DFT results

## H3O2 (C2/c)
r²SCAN+rVV10 results
unit cell volume: 305.6 Å³
number of formula units Z: 8

## Ca4TeO3 (Pm-3m)
MS1 results
unit cell volume (8 atoms): 161.2 Å³

## As₄B₃Ga₃Sb₂ (P3m1, No. 156)
PBEsol results
unit cell volume (Z = 1): 235.1 Å³

## CsPuTaO6 (Imma)
r²SCAN+U results
unit cell volume (Z = 4): 616.7 Å³

## CoMn (Cmcm, No. 63)
PBEsol results
unit cell volume (Z = 8): 160.9 Å³
volume per atom: 10.06 Å³

## AlAs₃GaIn (P3m1, No. 156)
PBE+D2 results
unit cell volume: 144.3 Å³
number of atoms in the cell: 6

## Br₅Cr₂ (C2/c, No. 15)
PBE results
unit cell volume (Z = 4): 776.6 Å³

## S₂Zr (P3̄m1, No. 164)
rev-vdW-DF2 results
unit cell volume: 67.45 Å³
number of formula units Z: 1

## Sn4S6SeTe (P3m1)
PBE+D3(BJ) results
unit cell volume: 276.5 Å³
number of formula units Z: 1

## As₂B₃Sb (Cm, No. 8)
PET-MAD-S 1.6 (machine-learned potential) results
unit cell volume: 362.7 Å³
number of atoms in the cell: 24
volume per atom: 15.11 Å³

## LaYO2(O2) (Cm)
HSE06 results
unit cell volume: 168.7 Å³
number of formula units Z: 2
volume per atom: 14.06 Å³

## CaMgO₂Rh₂ (Fmmm, No. 69)
HISS results
unit cell volume (Z = 8): 686.3 Å³

## Ba3Sb2O8 (R-3m)
r2SCAN results
unit cell volume (hexagonal axes, 39 atoms): 684.4 Å³
volume per atom: 17.55 Å³

## EuF3 (Pnma)
optB88-vdW results
unit cell volume (Z = 4): 206.9 Å³

## BaBi₃Mg (Pbcm, No. 57)
r²SCAN+rVV10 results
unit cell volume: 666.4 Å³
number of formula units Z: 4

## BGaLi₂O₄ (C2/m, No. 12)
PBEsol results
unit cell volume: 160.8 Å³
number of formula units Z: 2
volume per atom: 10.05 Å³

## Hg₃Se₂Te (Pmm2, No. 25)
Stillinger-Weber (force field) results
unit cell volume: 359.0 Å³
number of formula units Z: 2

## BiO₆Ra₂Ta (P3m1, No. 156)
HSE06 results
unit cell volume (10 atoms): 213.8 Å³

## Fe₃MnNi₇Pt₅ (P2, No. 3)
PET-OMat-S (machine-learned potential) results
unit cell volume: 204.9 Å³
number of atoms in the cell: 16

## Se₃Zr (P2₁/m, No. 11)
r²SCAN+D3 results
unit cell volume: 191.8 Å³
number of atoms in the cell: 8

## FeNiP₂ (Pmc2₁, No. 26)
r2SCAN results
unit cell volume (8 atoms): 91.92 Å³

## SbGa4AlN6 (P3m1)
PET-MAD-S 1.6 (machine-learned potential) results
unit cell volume: 146.8 Å³
number of formula units Z: 1
volume per atom: 12.24 Å³

## Ca2SSe (P4/mmm)
SCAN results
unit cell volume: 98.33 Å³
number of formula units Z: 1
volume per atom: 24.58 Å³

## FOY (P3̄m1, No. 164)
r2SCAN results
unit cell volume (Z = 10): 405.0 Å³

## Ba₂MnTe₃ (Pnma, No. 62)
r²SCANh results
unit cell volume (Z = 4): 895.2 Å³

## CuTiZr (I4mm, No. 107)
r2SCAN results
unit cell volume: 103.3 Å³
number of atoms in the cell: 6
volume per atom: 17.21 Å³

## NaIn4Br5 (Cmcm)
r²SCAN+rVV10 results
unit cell volume (40 atoms): 1268 Å³

## ordered YGa₀.₅Al₃.₅ (C2/m, No. 12)
r2SCAN results
unit cell volume: 376.8 Å³
number of atoms in the cell: 20

## CuFeMn₄O₈ (F4̄3m, No. 216)
CHGNet 0.3.0 (machine-learned potential) results
remark: not the ground state
unit cell volume: 628.2 Å³
number of atoms in the cell: 56

## InS₄SbTl₂ (P4̄2c, No. 112)
PBE results
unit cell volume (16 atoms): 483.4 Å³
volume per atom: 30.22 Å³

## GeMg₂O₈Sn₂ (C2, No. 5)
AM05 results
unit cell volume: 309.5 Å³
number of formula units Z: 2

## Be₂O₄Si (R3̄, No. 148)
r2SCAN results
unit cell volume (hexagonal axes, 126 atoms): 1109 Å³
volume per atom: 8.800 Å³